## ordered Ga0.25Al0.75Sb0.75As0.25 in Pmm2, orthorhombic, biaxially strained by -1.5% in the (100) plane
HSE06 results
distance from arsenic to the furthest atom in its first coordination sphere: 2.532 Å
strain component in the direction normal to (100): 0.939 %